DFT results

AgCu3Ge2Se2Te4 (P1)
functional: r²SCAN
average nearest-neighbor distance around Cu (CN = 4): 2.532 Å